DFT results

## orthorhombic TiOCl (space group Pmmn, no. 59)
PBE+D3 results
spin moment of titanium: 0.00 Bohr magnetons